First-principles data

Compound & Symmetry & Functional & Result \\
\hline
scandium cobalt antimonide Sc5Co2Sb & I4/mcm & r2SCAN meta-GGA & principal component of the electric field gradient at the cobalt site -2.75 ×10²¹ V/m²; ηQ(Co) 0.74; magnitude of CQ(Co) 27.9 MHz; maximum cobalt nuclear quadrupole resonance (NQR) frequency 5.63 MHz; principal component of the electric field gradient at the antimony site 7.93 ×10²¹ V/m²; ηQ(Sb) 0.00 \\
Nb2PdPt9 intermetallic & P4/mmm & r2SCAN meta-GGA & principal component of the electric field gradient at the niobium site -0.40 ×10²¹ V/m²; ηQ(Nb) 0.00; magnitude of CQ(Nb) 3.08 MHz; maximum niobium nuclear quadrupole resonance (NQR) frequency 0.513 MHz; principal component of the electric field gradient at the palladium site -2.12 ×10²¹ V/m²; ηQ(Pd) 0.00 \\
C26H20N2O4S4 & P-1 & r²SCAN+rVV10 & principal component of the electric field gradient at the nitrogen site -7.46 ×10²¹ V/m²; ηQ(N) 0.04; magnitude of CQ(N) 3.69 MHz; maximum nitrogen nuclear quadrupole resonance (NQR) frequency 2.80 MHz \\
Rb3LaBi2Te6 & C2/m & r²SCAN+rVV10 & principal component of the electric field gradient at the lanthanum site 3.16 ×10²¹ V/m²; ηQ(La) 0.06; magnitude of CQ(La) 15.7 MHz; maximum lanthanum nuclear quadrupole resonance (NQR) frequency 3.37 MHz; principal component of the electric field gradient at the bismuth site -3.56 ×10²¹ V/m²; ηQ(Bi) 0.01 \\
AsLa3Sb & Pnma & r²SCAN+rVV10 & principal component of the electric field gradient at the antimony site 4.40 ×10²¹ V/m²; ηQ(Sb) 0.49; magnitude of CQ(Sb) 57.8 MHz; maximum antimony nuclear quadrupole resonance (NQR) frequency 16.6 MHz; principal component of the electric field gradient at the arsenic site 4.32 ×10²¹ V/m²; ηQ(As) 0.13 \\
CeK2O9Si3 & P63/m & r2SCAN meta-GGA & principal component of the electric field gradient at the potassium site 2.67 ×10²¹ V/m²; ηQ(K) 0.00; magnitude of CQ(K) 3.89 MHz; maximum potassium nuclear quadrupole resonance (NQR) frequency 1.95 MHz; principal component of the electric field gradient at the cerium site 0.042 ×10²¹ V/m²; ηQ(Ce) 0.00 \\
AsBrCd2 & I-42d & r²SCAN+rVV10 & principal component of the electric field gradient at the cadmium site -22.7 ×10²¹ V/m²; ηQ(Cd) 0.30; principal component of the electric field gradient at the arsenic site 0.79 ×10²¹ V/m²; ηQ(As) 0.00; magnitude of CQ(As) 5.94 MHz; maximum arsenic nuclear quadrupole resonance (NQR) frequency 2.97 MHz \\
YNiSi & Pnma & r2SCAN meta-GGA & principal component of the electric field gradient at the yttrium site 2.51 ×10²¹ V/m²; ηQ(Y) 0.58; principal component of the electric field gradient at the nickel site -2.77 ×10²¹ V/m²; ηQ(Ni) 0.85; magnitude of CQ(Ni) 10.9 MHz; maximum nickel nuclear quadrupole resonance (NQR) frequency 6.04 MHz \\
As3KO12Zr2 & R-3c & r2SCAN meta-GGA & principal component of the electric field gradient at the potassium site -3.06 ×10²¹ V/m²; ηQ(K) 0.00; magnitude of CQ(K) 4.46 MHz; maximum potassium nuclear quadrupole resonance (NQR) frequency 2.23 MHz; principal component of the electric field gradient at the zirconium site -1.28 ×10²¹ V/m²; ηQ(Zr) 0.00 \\
tantalum copper nitride Ta4Cu2N & Fd-3m & r2SCAN meta-GGA & principal component of the electric field gradient at the copper site 1.18 ×10²¹ V/m²; ηQ(Cu) 0.00; magnitude of CQ(Cu) 6.25 MHz; maximum copper nuclear quadrupole resonance (NQR) frequency 3.13 MHz; principal component of the electric field gradient at the nitrogen site -0.20 ×10²¹ V/m²; ηQ(N) 0.00 \\
ScZrFe2Ge2C & Cm & r2SCAN meta-GGA & principal component of the electric field gradient at the scandium site 1.34 ×10²¹ V/m²; ηQ(Sc) 0.74; magnitude of CQ(Sc) 7.15 MHz; maximum scandium nuclear quadrupole resonance (NQR) frequency 1.44 MHz; principal component of the electric field gradient at the zirconium site 3.40 ×10²¹ V/m²; ηQ(Zr) 0.94 \\
ScCoBC & P4/nmm & r2SCAN meta-GGA & principal component of the electric field gradient at the scandium site 1.57 ×10²¹ V/m²; ηQ(Sc) 0.00; magnitude of CQ(Sc) 8.35 MHz; maximum scandium nuclear quadrupole resonance (NQR) frequency 1.79 MHz; principal component of the electric field gradient at the cobalt site -1.59 ×10²¹ V/m²; ηQ(Co) 0.00 \\
hafnium titanium nickel arsenide HfTi2Ni4As4 & Pm & r2SCAN meta-GGA & principal component of the electric field gradient at the hafnium site -13.3 ×10²¹ V/m²; ηQ(Hf) 0.89; magnitude of CQ(Hf) 1086 MHz; maximum hafnium nuclear quadrupole resonance (NQR) frequency 213 MHz \\
yttrium ruthenium antimonide Y6RuSb2 & P-62m & r²SCAN+rVV10 & principal component of the electric field gradient at the ruthenium site 7.04 ×10²¹ V/m²; magnitude of CQ(Ru) 78.3 MHz; maximum ruthenium nuclear quadrupole resonance (NQR) frequency 23.5 MHz \\
strontium platinum copper phosphide Sr2PtCuP2 & P-6m2 & r2SCAN meta-GGA & principal component of the electric field gradient at the strontium site -3.40 ×10²¹ V/m²; ηQ(Sr) 0.00; magnitude of CQ(Sr) 25.1 MHz; maximum strontium nuclear quadrupole resonance (NQR) frequency 4.18 MHz; principal component of the electric field gradient at the copper site 10.3 ×10²¹ V/m²; ηQ(Cu) 0.00 \\
La2AuGa7 intermetallic & P-4m2 & r2SCAN meta-GGA & principal component of the electric field gradient at the lanthanum site -3.17 ×10²¹ V/m²; ηQ(La) 0.74; magnitude of CQ(La) 15.8 MHz; maximum lanthanum nuclear quadrupole resonance (NQR) frequency 3.19 MHz \\